| crystal | symmetry | system | theory | result |
|---|---|---|---|---|
| ZB GaAs | - | beryllium replacing gallium complexed with sulfur replacing arsenic (Be_Ga–S_As) | r²SCAN | lowest energy found at a separation of 4.7 Å relative to the nearest-neighbor pair (charge state 0) 0.19 eV |
| diamond cubic Si | Fd-3m | Au on Si's site next to Te on Si's site | r²SCAN | lowest energy found at a separation of 3.85 Å relative to the nearest-neighbor pair (charge state -1) 0.81 eV; lowest energy found at a separation of 4.52 Å relative to the nearest-neighbor pair (charge state -1) 1.10 eV |